Calculated properties

crystal & space group & case & theory & remark & result \\
\hline
Cs2Mg2Zn6As3P3 & Fmm2 & Fmm2 order with 57% unlike pairs & PET-OMat-S (machine-learned potential) & - & shear modulus (Hill average) 18.57 GPa; Young's modulus (Hill average) 46.55 GPa; energy relative to the C2 order with 73% unlike pairs -7.682 meV/atom; Poisson's ratio (Hill average) 0.254; longitudinal speed of sound in a polycrystal 3.559 km/s; transverse speed of sound in a polycrystal 2.045 km/s \\
RbZn₄(BO₃)₃ & P2/c, No. 13 & N incorporated on the O sublattice, site 4g at 0.27 0.3 0.04 & r²SCAN with HSE06 band edges & - & unpaired electrons (charge +1) 2; unpaired electrons (charge 0) 1; unpaired electrons (charge -1) 0.00 \\
AuRhO₂ & R3̄m, No. 166 & - & r2SCAN meta-GGA & - & bulk modulus 189 GPa \\
Ra₂La₂Mn₄O₁₁ & Cmmm, No. 65 & - & r²SCAN+U & - & energy above hull 0.0 meV/atom; density 7.41 g/cm³; formation energy with spin-orbit coupling -2.770 eV/atom \\
CaLaAgF₆ & P3, No. 143 & - & r2SCAN meta-GGA & - & mean phonon frequency (Ag) 76 cm-1; mean phonon frequency (Ca) 206 cm-1; mean phonon frequency (La) 150 cm-1; mean phonon frequency (F) 257 cm-1 \\
CuPdF₄ & P2₁/c, No. 14 & - & r²SCAN+U & - & site moments (Cu) 0.76 μB; site moments (Pd) 0.03 μB \\
Na₂Sn(CO₃)(SO₄) & P2₁/m, No. 11 & - & r2SCAN meta-GGA & - & electrons per atom (filled shells, S 3p) 1.2; band centre from the valence band top (filled shells, S 3p) -7.30 eV; electrons per atom (filled shells, O 2p) 4.9; band centre from the valence band top (filled shells, O 2p) -3.94 eV \\
VPtGa & Cmmm, No. 65 & - & r2SCAN meta-GGA & - & colour CIELAB (L*) 76; colour CIELAB (a*) -1; colour CIELAB (b*) 0.00; colour CIELAB (C*) 1 \\
CoPS & Pca21 & - & r2SCAN meta-GGA & - & largest shear thickness coupling k2 0.0 %; largest clamped film e31f 0.19 C/m²; largest harvesting figure 0.19 GPa \\
La₂Rh₃Si₅ & Ibam, No. 72 & - & r²SCAN+rVV10 & - & density 6.95 g/cm³; energy above competing phases -2 meV/atom; cohesive energy 6.01 eV/atom; states at Fermi level 0.48 per eV per atom \\
K₂AgRhH₆ & P3̄m1, No. 164 & on the lattice of Rb2AgRhH6 & DFT (PBEsol) & - & calculated band gap 2.1 eV \\
Rb2KCeF6 & P21/c & - & HSE06 hybrid DFT & - & calculated band gap 3.9 eV \\
CaZn₂ & Imma, No. 74 & - & r²SCAN with the coupling to phonons & - & Sommerfeld coefficient γ in r2SCAN 4.35 mJ/(mol K²) \\
KInBr₃ & P3̄, No. 147 & - & r²SCAN+rVV10 & - & rms displacement along one axis at 0 K (K) 0.074 Å; rms displacement along one axis at 0 K (In) 0.047 Å; rms displacement along one axis at 0 K (Br) 0.057 Å \\
ordered AlAs₀.₅Sb₀.₅ & P4̄m2, No. 115 & +1.2% biaxial strain in the (001) plane & DFT (PBEsol) & - & lowest optical phonon at the zone centre (negative if imaginary) 74.94 cm⁻¹; mean lattice thermal conductivity at 300 K 36.98 W/(m K); lattice thermal conductivity across the c axis at 300 K 38.78 W/(m K); lattice thermal conductivity along the c axis at 300 K 33.40 W/(m K); mean lattice thermal conductivity at 300 K with a single isotope of each element 37.59 W/(m K) \\
MoSiGe & P3212 & - & r2SCAN meta-GGA & without LO-TO splitting & highest zone-center phonon 356 cm⁻¹ \\
LuNiGa & Pnma, No. 62 & - & r2SCAN meta-GGA & - & width of hyperbolic range 0.00 eV; mean interband ε2 from 800 to 2500 nm 40 \\
LaRhGe₂ & Cmcm, No. 63 & - & r2SCAN meta-GGA & - & volume 21 Å³ per atom \\
Y₂H₂TeSe & P3̄m1, No. 164 & - & r2SCAN meta-GGA & - & band centre from the valence band top (filled shells, Te 5p) -1.96 eV; electrons per atom (filled shells, Se 4p) 4.7; band centre from the valence band top (filled shells, Se 4p) -2.68 eV \\
R-3 MgPdF6(01-12) on P63mc AlN(11-20) & - & - & r²SCAN+rVV10 with HSE06 band edges & - & valence offset (film less substrate) -1.85 eV; conduction offset (film less substrate) -3.26 eV \\
Bi2Mo3O12 & P21/c & - & rVV10 & it relaxed far from the starting structure & formation energy -2.0 eV per atom \\
Ir2Mg3 & P-3m1 & - & optB88-vdW & - & density of states within about 0.2 eV of the Fermi level 0.960 states/eV per atom \\
hexagonal Laves phase CaMg₂ & - & - & r2SCAN meta-GGA & - & resistivity at 300 K (a) 13 μΩ cm; resistivity at 300 K (c) 12 μΩ cm \\
Mg(NO₃)₂·2H₂O & P2₁/c, No. 14 & - & r²SCAN+rVV10 shifted to the HSE06 gap & - & refractive index at long wavelengths 1.59; electronic permittivity 2.52; refractive index at 589 nm 1.61; birefringence at long wavelengths 0.205; birefringence at 589 nm 0.219; Abbe number 43 \\